Computed values

AgNiPt$_8$ (space group P2/m)
functional: PBEsol+SOC
calculated band gap: 0.00 eV